r2SCAN meta-GGA run on ScNiPdSi3 (space group I4/mmm, no. 139) finished: σ_abs/V for a small spherical nanoparticle in water at λ = 400–700 nm = 14 μm²/μm³, σ_abs/V for a small spherical nanoparticle in water at λ = 700–1350 nm = 6.0 μm²/μm³
r²SCAN+rVV10 run on La4Sb2AsS (space group P2/m, no. 10) finished: σ_abs/V for a small spherical nanoparticle in water at λ = 400–700 nm = 11 μm²/μm³, σ_abs/V for a small spherical nanoparticle in water at λ = 700–1350 nm = 4.1 μm²/μm³
r²SCAN+rVV10 run on Rb2Po5 (space group C2/m) finished: σ_abs/V for a small spherical nanoparticle in water at λ = 400–700 nm = 20 μm²/μm³, σ_abs/V for a small spherical nanoparticle in water at λ = 700–1350 nm = 5.4 μm²/μm³
r2SCAN meta-GGA run on TmFe2B2 (space group I4/mmm) finished: σ_abs/V for a small spherical nanoparticle in water at λ = 400–700 nm = 14 μm²/μm³, σ_abs/V for a small spherical nanoparticle in water at λ = 700–1350 nm = 5.3 μm²/μm³
r²SCAN+rVV10 run on SrSn2As2 (space group R-3m, no. 166) finished: σ_abs/V for a small spherical nanoparticle in water at λ = 400–700 nm = 6.1 μm²/μm³, σ_abs/V for a small spherical nanoparticle in water at λ = 700–1350 nm = 2.3 μm²/μm³
r2SCAN meta-GGA run on Zr3Ta (space group Cmcm) finished: σ_abs/V for a small spherical nanoparticle in water at λ = 400–700 nm = 14 μm²/μm³, σ_abs/V for a small spherical nanoparticle in water at λ = 700–1350 nm = 4.3 μm²/μm³
r2SCAN meta-GGA run on MgNiRhGe (space group F-43m, no. 216) finished: σ_abs/V for a small spherical nanoparticle in water at λ = 400–700 nm = 19 μm²/μm³, σ_abs/V for a small spherical nanoparticle in water at λ = 700–1350 nm = 9.7 μm²/μm³
r2SCAN meta-GGA run on Mg2ZnSi2 (space group P-1, no. 2) finished: σ_abs/V for a small spherical nanoparticle in water at λ = 400–700 nm = 6.3 μm²/μm³, σ_abs/V for a small spherical nanoparticle in water at λ = 700–1350 nm = 3.8 μm²/μm³
r²SCAN+rVV10 run on Sr2C2I (space group P-1, no. 2) finished: σ_abs/V for a small spherical nanoparticle in water at λ = 400–700 nm = 14 μm²/μm³, σ_abs/V for a small spherical nanoparticle in water at λ = 700–1350 nm = 15 μm²/μm³
r2SCAN meta-GGA run on SrLa2Ag3 (space group P4/mmm, no. 123) finished: σ_abs/V for a small spherical nanoparticle in water at λ = 400–700 nm = 30 μm²/μm³, σ_abs/V for a small spherical nanoparticle in water at λ = 700–1350 nm = 8.6 μm²/μm³
r²SCAN+rVV10 run on Sr4Ge2Bi5 (space group P2/m, no. 10) finished: σ_abs/V for a small spherical nanoparticle in water at λ = 400–700 nm = 16 μm²/μm³, σ_abs/V for a small spherical nanoparticle in water at λ = 700–1350 nm = 10 μm²/μm³
r2SCAN meta-GGA run on La3RuTl (space group P6_3/m, no. 176) finished: σ_abs/V for a small spherical nanoparticle in water at λ = 400–700 nm = 15 μm²/μm³, σ_abs/V for a small spherical nanoparticle in water at λ = 700–1350 nm = 4.3 μm²/μm³
r2SCAN meta-GGA run on InSnF6 (space group Fm-3m) finished: σ_abs/V for a small spherical nanoparticle in water at λ = 400–700 nm = 16 μm²/μm³, σ_abs/V for a small spherical nanoparticle in water at λ = 700–1350 nm = 38 μm²/μm³
r2SCAN meta-GGA run on Ag2Zn4Ga5 (space group C2/m) finished: σ_abs/V for a small spherical nanoparticle in water at λ = 400–700 nm = 6.4 μm²/μm³, σ_abs/V for a small spherical nanoparticle in water at λ = 700–1350 nm = 1.7 μm²/μm³
r2SCAN meta-GGA run on HfV3C2As2 (space group P3m1, no. 156) finished: σ_abs/V for a small spherical nanoparticle in water at λ = 400–700 nm = 15 μm²/μm³, σ_abs/V for a small spherical nanoparticle in water at λ = 700–1350 nm = 4.3 μm²/μm³
r2SCAN meta-GGA run on Sc2Bi (space group I4/mmm, no. 139) finished: σ_abs/V for a small spherical nanoparticle in water at λ = 400–700 nm = 11 μm²/μm³, σ_abs/V for a small spherical nanoparticle in water at λ = 700–1350 nm = 7.9 μm²/μm³